Crystal	Space group	Functional	Remark	Result
Ga3Ni8Ti	P2/m	DFT (r2SCAN)	-	total magnetic moment 0.00 μB per formula unit
NiPbC2O6	R-3m	hybrid DFT (HSE06)	another spin order may be lower	total spin moment per formula unit 2.0 μB
V26Sc6C27	Pm-3m	DFT (r2SCAN)	the magnetic order is undecided	net magnetic moment 0.83 μB/formula unit
Al2CoCu2	I4/mmm	optB86b-vdW	other calculations of this phase find no net moment	total magnetic moment 1.06 μB/formula unit